Simulation summary

1. Ba3CrSn2O9 in C2/m: r2SCAN+U vibrational free energy at 50 K 55 meV atom⁻¹, vibrational free energy at 100 K 54 meV atom⁻¹, vibrational free energy at 200 K 43 meV atom⁻¹, vibrational free energy at 298 K 23 meV atom⁻¹, vibrational free energy at 600 K -74 meV atom⁻¹, vibrational free energy at 1000 K -261 meV atom⁻¹
2. La2ZnFeO6 in R-3: r2SCAN+U vibrational free energy at 50 K 52 meV atom⁻¹, vibrational free energy at 100 K 49 meV atom⁻¹, vibrational free energy at 200 K 37 meV atom⁻¹, vibrational free energy at 298 K 16 meV atom⁻¹, vibrational free energy at 600 K -86 meV atom⁻¹, vibrational free energy at 1000 K -280 meV atom⁻¹
3. Rb3VO(CO3)(O2)2 in Cm: r2SCAN vibrational free energy at 50 K 74 meV atom⁻¹, vibrational free energy at 100 K 70 meV atom⁻¹, vibrational free energy at 200 K 55 meV atom⁻¹, vibrational free energy at 298 K 32 meV atom⁻¹, vibrational free energy at 600 K -73 meV atom⁻¹, vibrational free energy at 1000 K -265 meV atom⁻¹
4. LaNi2AsN in Cmcm: r2SCAN vibrational free energy at 50 K 38 meV atom⁻¹, vibrational free energy at 100 K 35 meV atom⁻¹, vibrational free energy at 200 K 20 meV atom⁻¹, vibrational free energy at 298 K -6 meV atom⁻¹, vibrational free energy at 600 K -127 meV atom⁻¹, vibrational free energy at 1000 K -345 meV atom⁻¹
5. CaPtGeO6 in P-31c: r2SCAN vibrational free energy at 50 K 70 meV atom⁻¹, vibrational free energy at 100 K 68 meV atom⁻¹, vibrational free energy at 200 K 60 meV atom⁻¹, vibrational free energy at 298 K 45 meV atom⁻¹, vibrational free energy at 600 K -37 meV atom⁻¹, vibrational free energy at 1000 K -201 meV atom⁻¹
6. K3Mo2O7Br in P6_3/mmc: r2SCAN vibrational free energy at 50 K 54 meV atom⁻¹, vibrational free energy at 100 K 49 meV atom⁻¹, vibrational free energy at 200 K 30 meV atom⁻¹, vibrational free energy at 298 K 1 meV atom⁻¹, vibrational free energy at 600 K -124 meV atom⁻¹, vibrational free energy at 1000 K -345 meV atom⁻¹
7. Rb2B12H12 in Fm-3: r2SCAN vibrational free energy at 50 K 181 meV atom⁻¹, vibrational free energy at 100 K 179 meV atom⁻¹, vibrational free energy at 200 K 174 meV atom⁻¹, vibrational free energy at 298 K 166 meV atom⁻¹, vibrational free energy at 600 K 120 meV atom⁻¹, vibrational free energy at 1000 K 21 meV atom⁻¹
8. AgBi2RuO6 in R3: r2SCAN vibrational free energy at 50 K 50 meV atom⁻¹, vibrational free energy at 100 K 46 meV atom⁻¹, vibrational free energy at 200 K 31 meV atom⁻¹, vibrational free energy at 298 K 7 meV atom⁻¹, vibrational free energy at 600 K -107 meV atom⁻¹, vibrational free energy at 1000 K -314 meV atom⁻¹
9. C12H22N2O2S2 in P-1: r2SCAN+rVV10 vibrational free energy at 50 K 231 meV atom⁻¹, vibrational free energy at 100 K 230 meV atom⁻¹, vibrational free energy at 200 K 225 meV atom⁻¹, vibrational free energy at 298 K 217 meV atom⁻¹, vibrational free energy at 600 K 175 meV atom⁻¹, vibrational free energy at 1000 K 86 meV atom⁻¹
10. Mn(OH)Cl in Pnma: r2SCAN+U+rVV10 vibrational free energy at 50 K 109 meV atom⁻¹, vibrational free energy at 100 K 107 meV atom⁻¹, vibrational free energy at 200 K 95 meV atom⁻¹, vibrational free energy at 298 K 75 meV atom⁻¹, vibrational free energy at 600 K -21 meV atom⁻¹, vibrational free energy at 1000 K -200 meV atom⁻¹
11. cobalt tellurite (CoTeO3) in Pnma: r2SCAN+U vibrational free energy at 50 K 59 meV atom⁻¹, vibrational free energy at 100 K 57 meV atom⁻¹, vibrational free energy at 200 K 47 meV atom⁻¹, vibrational free energy at 298 K 28 meV atom⁻¹, vibrational free energy at 600 K -67 meV atom⁻¹, vibrational free energy at 1000 K -249 meV atom⁻¹
12. Ca2MgSn3Te6 in C2/m: r2SCAN+rVV10 vibrational free energy at 50 K 17 meV atom⁻¹, vibrational free energy at 100 K 9 meV atom⁻¹, vibrational free energy at 200 K -22 meV atom⁻¹, vibrational free energy at 298 K -64 meV atom⁻¹, vibrational free energy at 600 K -239 meV atom⁻¹, vibrational free energy at 1000 K -530 meV atom⁻¹
13. cesium hexafluorocobaltate(IV) (Cs2CoF6) in Fm-3m: r2SCAN+U vibrational free energy at 50 K 47 meV atom⁻¹, vibrational free energy at 100 K 42 meV atom⁻¹, vibrational free energy at 200 K 23 meV atom⁻¹, vibrational free energy at 298 K -5 meV atom⁻¹, vibrational free energy at 600 K -129 meV atom⁻¹, vibrational free energy at 1000 K -352 meV atom⁻¹
14. Ba2Cu3VS6 in C2/c: r2SCAN vibrational free energy at 50 K 33 meV atom⁻¹, vibrational free energy at 100 K 28 meV atom⁻¹, vibrational free energy at 200 K 6 meV atom⁻¹, vibrational free energy at 298 K -26 meV atom⁻¹, vibrational free energy at 600 K -167 meV atom⁻¹, vibrational free energy at 1000 K -413 meV atom⁻¹
15. ordered ZnSe0.5S0.5 in P-4m2: r2SCAN vibrational free energy at 50 K 33 meV atom⁻¹, vibrational free energy at 100 K 30 meV atom⁻¹, vibrational free energy at 200 K 11 meV atom⁻¹, vibrational free energy at 298 K -18 meV atom⁻¹, vibrational free energy at 600 K -149 meV atom⁻¹, vibrational free energy at 1000 K -382 meV atom⁻¹
16. EuCrTeO6 in P-31c: r2SCAN vibrational free energy at 50 K 69 meV atom⁻¹, vibrational free energy at 100 K 68 meV atom⁻¹, vibrational free energy at 200 K 59 meV atom⁻¹, vibrational free energy at 298 K 44 meV atom⁻¹, vibrational free energy at 600 K -40 meV atom⁻¹, vibrational free energy at 1000 K -205 meV atom⁻¹
17. Ba2Ce(CO3)3F in P21/m: r2SCAN+U vibrational free energy at 50 K 92 meV atom⁻¹, vibrational free energy at 100 K 90 meV atom⁻¹, vibrational free energy at 200 K 79 meV atom⁻¹, vibrational free energy at 298 K 60 meV atom⁻¹, vibrational free energy at 600 K -29 meV atom⁻¹, vibrational free energy at 1000 K -197 meV atom⁻¹
18. Ba3Sc2MoO9 in P-3m1: r2SCAN vibrational free energy at 50 K 56 meV atom⁻¹, vibrational free energy at 100 K 54 meV atom⁻¹, vibrational free energy at 200 K 43 meV atom⁻¹, vibrational free energy at 298 K 23 meV atom⁻¹, vibrational free energy at 600 K -76 meV atom⁻¹, vibrational free energy at 1000 K -264 meV atom⁻¹
19. V2OF5 in P1: r2SCAN+U vibrational free energy at 50 K 60 meV atom⁻¹, vibrational free energy at 100 K 59 meV atom⁻¹, vibrational free energy at 200 K 49 meV atom⁻¹, vibrational free energy at 298 K 32 meV atom⁻¹, vibrational free energy at 600 K -59 meV atom⁻¹, vibrational free energy at 1000 K -235 meV atom⁻¹
20. SnO2Se2Cl8 in C2/c: r2SCAN+rVV10 vibrational free energy at 50 K 38 meV atom⁻¹, vibrational free energy at 100 K 33 meV atom⁻¹, vibrational free energy at 200 K 12 meV atom⁻¹, vibrational free energy at 298 K -20 meV atom⁻¹, vibrational free energy at 600 K -157 meV atom⁻¹, vibrational free energy at 1000 K -396 meV atom⁻¹
21. Ca3Ga2Si3O12 in Ia-3d: r2SCAN vibrational free energy at 50 K 83 meV atom⁻¹, vibrational free energy at 100 K 83 meV atom⁻¹, vibrational free energy at 200 K 77 meV atom⁻¹, vibrational free energy at 298 K 65 meV atom⁻¹, vibrational free energy at 600 K -4 meV atom⁻¹, vibrational free energy at 1000 K -148 meV atom⁻¹
22. Mn2CoGe in Imm2: r2SCAN vibrational free energy at 50 K 33 meV atom⁻¹, vibrational free energy at 100 K 30 meV atom⁻¹, vibrational free energy at 200 K 14 meV atom⁻¹, vibrational free energy at 298 K -13 meV atom⁻¹, vibrational free energy at 600 K -139 meV atom⁻¹, vibrational free energy at 1000 K -366 meV atom⁻¹
23. Rb2KCrF6 in I4/m: r2SCAN+U vibrational free energy at 50 K 41 meV atom⁻¹, vibrational free energy at 100 K 36 meV atom⁻¹, vibrational free energy at 200 K 18 meV atom⁻¹, vibrational free energy at 298 K -11 meV atom⁻¹, vibrational free energy at 600 K -138 meV atom⁻¹, vibrational free energy at 1000 K -366 meV atom⁻¹
24. Mg14ZnCoO16 in P4/mmm: r2SCAN+U vibrational free energy at 50 K 72 meV atom⁻¹, vibrational free energy at 100 K 71 meV atom⁻¹, vibrational free energy at 200 K 67 meV atom⁻¹, vibrational free energy at 298 K 55 meV atom⁻¹, vibrational free energy at 600 K -15 meV atom⁻¹, vibrational free energy at 1000 K -164 meV atom⁻¹
25. HfGe2O6 in C2/c: r2SCAN vibrational free energy at 50 K 75 meV atom⁻¹, vibrational free energy at 100 K 73 meV atom⁻¹, vibrational free energy at 200 K 63 meV atom⁻¹, vibrational free energy at 298 K 47 meV atom⁻¹, vibrational free energy at 600 K -39 meV atom⁻¹, vibrational free energy at 1000 K -206 meV atom⁻¹
26. Gd2ReO5 in P4/n: r2SCAN vibrational free energy at 50 K 59 meV atom⁻¹, vibrational free energy at 100 K 57 meV atom⁻¹, vibrational free energy at 200 K 46 meV atom⁻¹, vibrational free energy at 298 K 26 meV atom⁻¹, vibrational free energy at 600 K -70 meV atom⁻¹, vibrational free energy at 1000 K -254 meV atom⁻¹
27. ordered Mg0.8Hg0.2S in R3m: r2SCAN vibrational free energy at 50 K 41 meV atom⁻¹, vibrational free energy at 100 K 38 meV atom⁻¹, vibrational free energy at 200 K 22 meV atom⁻¹, vibrational free energy at 600 K -123 meV atom⁻¹, vibrational free energy at 1000 K -340 meV atom⁻¹
28. ZnCrTiS4 in Imma: r2SCAN vibrational free energy at 50 K 44 meV atom⁻¹, vibrational free energy at 100 K 41 meV atom⁻¹, vibrational free energy at 200 K 29 meV atom⁻¹, vibrational free energy at 298 K 7 meV atom⁻¹, vibrational free energy at 600 K -102 meV atom⁻¹, vibrational free energy at 1000 K -305 meV atom⁻¹
29. Zn2MnO3 in Cc: r2SCAN+U vibrational free energy at 50 K 57 meV atom⁻¹, vibrational free energy at 100 K 55 meV atom⁻¹, vibrational free energy at 200 K 44 meV atom⁻¹, vibrational free energy at 298 K 25 meV atom⁻¹, vibrational free energy at 600 K -73 meV atom⁻¹, vibrational free energy at 1000 K -258 meV atom⁻¹
30. post-perovskite magnesium metagermanate in Cmcm: r2SCAN vibrational free energy at 50 K 76 meV atom⁻¹, vibrational free energy at 100 K 75 meV atom⁻¹, vibrational free energy at 200 K 68 meV atom⁻¹, vibrational free energy at 298 K 56 meV atom⁻¹, vibrational free energy at 600 K -17 meV atom⁻¹, vibrational free energy at 1000 K -168 meV atom⁻¹
31. KLiPO3F·H2O in P21/c: r2SCAN vibrational free energy at 50 K 126 meV atom⁻¹, vibrational free energy at 100 K 124 meV atom⁻¹, vibrational free energy at 200 K 115 meV atom⁻¹, vibrational free energy at 298 K 99 meV atom⁻¹, vibrational free energy at 600 K 22 meV atom⁻¹, vibrational free energy at 1000 K -129 meV atom⁻¹
32. potassium tetrafluoroindate (KInF4) in Pnma: r2SCAN vibrational free energy at 50 K 42 meV atom⁻¹, vibrational free energy at 100 K 38 meV atom⁻¹, vibrational free energy at 200 K 22 meV atom⁻¹, vibrational free energy at 298 K -5 meV atom⁻¹, vibrational free energy at 600 K -126 meV atom⁻¹, vibrational free energy at 1000 K -346 meV atom⁻¹